Calculated properties

compound & symmetry & case & functional & formation enthalpy [eV per atom] \\
\hline
MnCoGe$_{0.25}$Si$_{0.75}$ & Pnma, no. 62 & random alloy & r2SCAN meta-GGA & -0.40 \\